* RbSbO2 (C2/c), electrons: HSE06 + SOC Seebeck coefficient at 900 K (doping 1e+18 per cm³) -633 μV/K, Seebeck coefficient at 900 K (doping 1e+19 per cm³) -435 μV/K, Seebeck coefficient at 900 K (doping 1e+20 per cm³) -242 μV/K, Seebeck coefficient at 900 K (doping 1e+21 per cm³) -88 μV/K
* (100)-oriented half-Heusler ScPdSb surface (No. 216), top layer a half-occupied layer of Pd, then ScSb: r²SCAN outer atoms move out from slab middle (Pd) -0.37 Å
* monoclinic Mg3TeSe2 (No. 9), Br(Se) center, Wyckoff 4a (0.39, 0.25, 0.63), at the chemical potential limit that most favors the defect: r²SCAN+rVV10 with HSE06 band edges formation energy with Fermi level at valence band top (charge +1) -1.70 eV, formation energy with Fermi level at valence band top (charge 0) 1.48 eV, formation energy with Fermi level at valence band top (charge -1) 5.00 eV
* tetragonal Sn4HgSeTe4 (No. 107), +1.5% [110]/[001] shear strain: HSE06 calculated band gap 0.00 eV
* HfAu4 (I4/m): PBEsol density of states within about 0.2 eV of the Fermi level 0.265 states/eV per atom, shear modulus (Hill average) 47.73 GPa, Young's modulus (Hill average) 131.3 GPa, elastic constant C11 214.7 GPa, elastic constant C12 148.7 GPa, elastic constant C13 162.9 GPa
* rhombohedral Hf3Cr2C2N3 (No. 160): MACE-MPA-0 (machine-learned potential) formation energy -0.96 eV/atom
* triclinic Rb2HgPu3O12 (No. 2): r²SCAN+U calculated band gap 1.50 eV
* monoclinic Ca2UHfN4 (No. 10): r²SCAN magnetic moment 0.21 μB/atom